Computed values

Ba2MgB2O6 (R-3m) | PET-OMAD-S (machine-learned potential) | lowest Γ-point phonon frequency excluding acoustic modes (imaginary reported as negative) 74.41 cm⁻¹
SrPb3Se4 (Cmmm) | PET-MAD-S 1.6 (machine-learned potential) | lowest Γ-point phonon frequency excluding acoustic modes (imaginary reported as negative) 34.97 cm⁻¹
AuSn2 (Pnnm) | BEEF-vdW (remark: doubtful: it relaxed to a cell whose proportions differ from the given one's by over 8%) | lowest Γ-point phonon frequency excluding acoustic modes (imaginary reported as negative) 37.31 cm⁻¹
WMoIrRh (Pmmm) | PET-OMat-S (machine-learned potential) | lowest Γ-point phonon frequency excluding acoustic modes (imaginary reported as negative) 103.0 cm⁻¹
In3TeIS (P3m1) | SevenNet-l3i5 (machine-learned potential) | lowest Γ-point phonon frequency excluding acoustic modes (imaginary reported as negative) 33.43 cm⁻¹
thionyl chloride (SOCl2) (P21/m) | SevenNet-l3i5+D3(BJ) (machine-learned potential) | lowest Γ-point phonon frequency excluding acoustic modes (imaginary reported as negative) 31.38 cm⁻¹
LuCoH6 (R-3m), +0.75% equibiaxial strain in (0001) | DFT-PBEsol | lowest Γ-point phonon frequency excluding acoustic modes (imaginary reported as negative) 66.03 cm⁻¹ | mean electronic dielectric constant ε_∞ 9.523 | zero-frequency electronic refractive index (directional average) 3.086 | linear birefringence (e-ray index minus o-ray index) 0.156
CdZn4Se4Te (R3m), +0.8% equibiaxial strain in (11-20) | DFT-r2SCAN | lowest Γ-point phonon frequency excluding acoustic modes (imaginary reported as negative) 26.03 cm⁻¹
YNiHgSi2 (I-4m2) | MACE-MPA-0 (machine-learned potential) | lowest Γ-point phonon frequency excluding acoustic modes (imaginary reported as negative) 57.25 cm⁻¹
Pt3Cu (I4/mmm) | DFT-PBEsol | lowest Γ-point phonon frequency excluding acoustic modes (imaginary reported as negative) 87.13 cm⁻¹
copper(III) oxide (Cu2O3) (Fdd2) | PET-OMAD-S (machine-learned potential) | lowest Γ-point phonon frequency excluding acoustic modes (imaginary reported as negative) 134.2 cm⁻¹ | average lattice thermal conductivity at 300 K 18.86 W/mK | directionally averaged lattice thermal conductivity at 300 K without isotope scattering 19.27 W/mK
ZrAgZn2 (F-43m) | DFT-PBEsol | lowest Γ-point phonon frequency excluding acoustic modes (imaginary reported as negative) 134.7 cm⁻¹ | electron-phonon mass enhancement parameter λ 0.480 | average distance an electron travels between collisions at 300 K 5.315 nm
Ti3Ru (Immm), +1% biaxial strain in the (001) plane | DFT-r2SCAN | lowest Γ-point phonon frequency excluding acoustic modes (imaginary reported as negative) 171.2 cm⁻¹
Zr2PtPdSi2 (P-6m2) | DFT-PBEsol | lowest Γ-point phonon frequency excluding acoustic modes (imaginary reported as negative) -198.9 cm⁻¹
MgZr2Rh (P4mm), +1.5% uniaxial strain along [110] | DFT-PBEsol | lowest Γ-point phonon frequency excluding acoustic modes (imaginary reported as negative) 124.5 cm⁻¹
CaScCu2Ga2 (P-3m1) | DFT-r2SCAN | lowest Γ-point phonon frequency excluding acoustic modes (imaginary reported as negative) 98.41 cm⁻¹